{"compound": "KSrBiTeO6", "space_group": "#4", "system": "temperature: 300, bands: hse06, carriers: holes, doping: 19", "method": "r²SCAN's bands fitted to HSE06's (with spin-orbit coupling)", "band-gap energy of the bands employed, from HSE06 with spin-orbit coupling (SOC) [eV]": 2.59}
{"compound": "TlAgCd2Te4", "space_group": "#31", "system": "temperature: 300, bands: hse06, carriers: electrons, doping: 19", "method": "r²SCAN's bands fitted to HSE06's (with spin-orbit coupling)", "band-gap energy of the bands employed, from HSE06 with spin-orbit coupling (SOC) [eV]": 0.50}